DFT results

r2SCAN meta-GGA run on SnWO4 (space group C2/c) finished: mh* along the heaviest direction = 2.39 m_e, energy separation between the highest and second-highest valence bands at the VBM k-point = 1.18 eV, smallest vertical gap to the next band up among states near the conduction band edge = 0.10 eV, minimum splitting between the top two valence bands near the VBM = 0.68 eV
r2SCAN meta-GGA run on Li8ZrO6 (space group R-3, #148) finished: mh* along the heaviest direction = 4.20 m_e, energy separation between the highest and second-highest valence bands at the VBM k-point = 0.05 eV, smallest vertical gap to the next band up among states near the conduction band edge = 0.06 eV, minimum splitting between the top two valence bands near the VBM = 0.00 eV
r2SCAN+rVV10 run on AgGaTeSe (space group Cc, #9) finished: mh* along the heaviest direction = 0.78 m_e, energy separation between the highest and second-highest valence bands at the VBM k-point = 0.27 eV, smallest vertical gap to the next band up among states near the conduction band edge = 1.47 eV, minimum splitting between the top two valence bands near the VBM = 0.20 eV, energy separation between the CBM and the opposite-spin conduction band edge = 0.00 eV, depth of the highest opposite-spin valence state below the valence band maximum = 0.00 eV
r2SCAN meta-GGA run on MgGeO3 (space group C2/m, #12) finished: mh* along the heaviest direction = 5.32 m_e, energy separation between the highest and second-highest valence bands at the VBM k-point = 0.46 eV, smallest vertical gap to the next band up among states near the conduction band edge = 1.86 eV, minimum splitting between the top two valence bands near the VBM = 0.16 eV, energy separation between the CBM and the opposite-spin conduction band edge = 0.00 eV, depth of the highest opposite-spin valence state below the valence band maximum = 0.00 eV
r2SCAN meta-GGA run on InGa11B4O24 (space group Pm, #6) (remark: or more) finished: mh* along the heaviest direction = 50 m_e
r2SCAN meta-GGA run on InGaS2 (space group P6_3mc, #186) finished: mh* along the heaviest direction = 3.42 m_e, energy separation between the highest and second-highest valence bands at the VBM k-point = 0.93 eV, smallest vertical gap to the next band up among states near the conduction band edge = 0.39 eV, minimum splitting between the top two valence bands near the VBM = 0.70 eV
r2SCAN+rVV10 run on KMn2PSe (space group I4mm, #107) (remark: or more) finished: mh* along the heaviest direction = 50 m_e